When neutral V_{Ti} in a sheet of Ti3ZrTe8 (36-atom supercell) is calculated with HISS (remark: doubtful: this k-mesh is coarse for a metal), the work function is 5.7 eV.
When Fr5BrClI3 in No. 2 (P1 site ordering, fraction of unlike pairs = 42%) is calculated with DFT-r2SCAN (remark: doubtful), the hole mass (harmonic mean over directions) is 1.917 m_e.
When Fe_{Mg} in MgSr2As2 in No. 36 is calculated with DFT-HSE06, the transition level above valence band (+1/0) is 0.19 eV, the transition level below conduction band (+1/0) is 1.66 eV, the transition level above valence band (0/-1) is 1.62 eV and the transition level below conduction band (0/-1) is 0.23 eV.
When holes in BaAu2S4O16 in No. 12 is calculated with HSE06 + spin-orbit coupling (remark: The holes are so heavy that they may hop rather than move in bands, which the calculation assumes), the Seebeck coefficient at 600 K (doping 1e+18 per cm³) is 784 μV/K, the Seebeck coefficient at 600 K (doping 1e+19 per cm³) is 586 μV/K, the Seebeck coefficient at 600 K (doping 1e+20 per cm³) is 386 μV/K and the Seebeck coefficient at 600 K (doping 1e+21 per cm³) is 180 μV/K.